Calculated properties

compound	symmetry	case	expt.	functional	remark	result
rhombohedral Sn$_{3}$S$_{2}$SeTe$_{3}$	R3	-	-	r2SCAN meta-GGA	doubtful: it includes the strain energy of another functional's geometry	ΔH$_{f}$ -0.24 eV atom⁻¹
hexagonal Ni$_{2}$BiTe	P$\bar{6}$m2	-	-	r2SCAN meta-GGA	-	ε$_{2}$ at 3 eV excluding the intraband (Drude) term 14; ε$_{2}$ at 5 eV excluding the intraband (Drude) term 7.1
monoclinic Ti$_{4}$CrCN$_{4}$	C2/m	neutral point defect C$_{\mathrm{N}}$ (next to 2 Cr and 4 Ti), 30-atom supercell	-	HSE06 hybrid DFT	not the ground state	electronic density of states near the Fermi level (within about 0.4 eV) 0.253 states/eV per atom; spin polarization around the Fermi energy -6.10 %; total spin moment m$_{s}$ of the cell 6.134 Bohr magnetons; maximum local spin moment 2.443 Bohr magnetons
orthorhombic SnSe (tin selenide)	Fmm2	-	SnSe (Pnma): formation enthalpy = -0.477 eV/atom (298 K)	r2SCAN+rVV10	-	ΔH$_{f}$ -0.41 eV atom⁻¹
tetragonal Li$_{3}$MgMo$_{2}$Pd$_{18}$	I4mm	-	-	GGA-PBEsol	-	electronic density of states near the Fermi level (within about 0.4 eV) 0.888 states/eV per atom
triclinic BaN$_{4}$	P$\bar{1}$	-	-	r2SCAN meta-GGA	-	ΔH$_{f}$ -0.39 eV atom⁻¹
tetragonal Ti$_{4}$AgAl$_{5}$	P4/mmm	+1.6% uniaxial deformation along [001]	-	PET-MAD-S 1.6 (machine-learned potential)	-	cell volume per atom 16.2 Å^3/atom
orthorhombic LaCe$_{2}$UO$_{8}$	Pmmm	-	-	r2SCAN+U	-	U spin moment magnitude (with SOC) 0.78 Bohr magnetons
monoclinic Ag$_{5}$Te$_{6}$	C2/m	-	-	r2SCAN+rVV10	-	closest Ag–Te contact distance 2.77 angstrom
La2RhPt3Si4	P-4m2	-	-	r2SCAN meta-GGA	-	B 152 GPa
cubic MoFe$_{3}$	Fm$\bar{3}$m	-	-	r2SCAN meta-GGA	-	cell volume per atom 12.6 Å^3/atom
tetragonal CaTiAu$_{2}$Ge	I$\bar{4}$m2	-	-	HSE06 hybrid DFT	without LO-TO splitting	maximum zone-center phonon frequency (no LO-TO splitting) 227 cm⁻¹
hexagonal KBeSb	P$\bar{6}$m2	-	-	HSE06 hybrid DFT	-	theoretical smallest valence-to-conduction band gap at the same k-point 1.731 eV; harmonic average of the effective mass of holes over crystal directions 0.302 mₑ; G$_{Hill}$ 24.12 GPa; Hill-averaged Young's modulus 58.29 GPa; c$_{11}$ 102.8 GPa; c$_{12}$ 24.98 GPa
RbPbTaS4	P21/m	-	-	r2SCAN+rVV10	-	V$_{zz}$ at the Ta nucleus -8.35 ×10²¹ V/m²; EFG asymmetry (Ta) 0.54; magnitude of the Ta quadrupole coupling constant 640 MHz; highest NQR transition frequency for Ta 133 MHz
orthorhombic ZnF$_{2}$ (zinc fluoride)	Pbcn	-	-	r2SCAN meta-GGA	-	dimensionless Fröhlich coupling strength for electrons 3.17; electron-polaron binding energy E$_{b}$ 166 meV; conduction-band polaron mass 0.87 mₑ; hole Fröhlich parameter α$_{h}$ 12.2; averaged LO-phonon energy E$_{LO}$ 50 meV
monoclinic ordered ZnGeAs$_{1.5}$P$_{0.5}$	C2	-	-	r2SCAN meta-GGA	-	powder d$_{eff}$ 144 pm/V; maximum SHG coefficient d for parallel pump and harmonic polarizations 209 pm/V; nonlinear optical Miller delta δ$_{M}$ 0.092 pm/V